First-principles data

KRuF₆ (R3̄) by AM05 (remark: doubtful: it relaxed to a cell whose proportions differ from the given one's by over 8%) -> unit-cell volume (hexagonal axes) 424.9 Å³, number of formula units Z 3